First-principles data

Task: estimate the r2SCAN+rVV10 result for a film of P6$_{3}$/mmc Nd (0001) on Fddd RuAl$_{2}$ (111).
Answer: shortest interfacial contact distance 2.87 angstrom and interfacial dipole energy -0.987 eV

Q: What does r2SCAN+rVV10 give for Pn-3m SiC2N4(100) on Pa-3 RuTe2(100)?
A: The work of interfacial separation is 1.01 J/m2, the shortest interfacial contact distance is 1.97 angstrom and the interfacial dipole energy is 2.51 eV.

Task: estimate the HSE06 result for the (111) facet of cubic GeSi$_{7}$ in P-43m, #215 (GeSi$_{3}$ termination above 4 Si, from the bulk band edges).
Answer: surface ionisation energy 5.1 eV

Task: estimate the HSE06 result for orthorhombic La$_{2}$NCl$_{2}$F in Ibam, #72.
Answer: calculated energy band gap 3.7 eV

Q: What does r2SCAN+rVV10 give for monoclinic ZrTeSe$_{4}$ in P2/m, #10 (at 300 K)?
A: The 50% thermal conductivity accumulation frequency is 30 1/cm and the 90% thermal conductivity accumulation frequency is 89 1/cm.

Q: What does PBE0 give for the (V$_{La}$–N$_{O}$) defect complex in hexagonal lanthana in P-3m1, #164 (remark: the host may rearrange around N_O–v_La(0); the host may rearrange around N_O(+3); N_O(+3) may not be converged)?
A: The binding energy E$_{b}$ for N$_{O}^{•••}$ + V$_{La}$′′′ ⇌ (N$_{O}$-V$_{La}$)$^{×}$ (positive = bound) is 2.75 eV.

Q: What does PET-OMAD-S (machine-learned potential) give for ullmannite-type IrSbSe?
A: The longitudinal wave speed c$_{L}$ in a polycrystal is 4.625 km s⁻¹, the polycrystalline transverse sound velocity is 2.636 km s⁻¹ and the elastic-constant Debye temperature T$_{D}$ is 323.0 K.

Q: What does r²SCAN give for monoclinic La$_{2}$FeN$_{3}$ in C2/c, #15?
A: The splitting between the top valence band and the next same-spin band is 0.10 eV.